First-principles data

Ca3LaZn8 (space group R3m) by r2SCAN (remark: metallic, and in good metals electrons carry most of the heat) => Pugh ratio (K/G) 1.63, longitudinal wave speed c_L 4.32 km s⁻¹, speed of sound (transverse waves) 2.51 km s⁻¹, v_m 2.78 km s⁻¹, θ_Debye 305 K, κ_ph,min 0.70 W/m-K